Computed values

| Compound | Functional | First defect level above the valence band maximum [eV] | Position of the last level below the conduction band minimum (CBM) [eV] | log10 of the dark current density [A/cm²] |
|---|---|---|---|---|
| Te–Ga pair in 2 µm thick Si doped to 1 × 10¹⁵ cm⁻³ | VASP (PBE, one k-point) | 0.836 | 0.318 | -19.6 |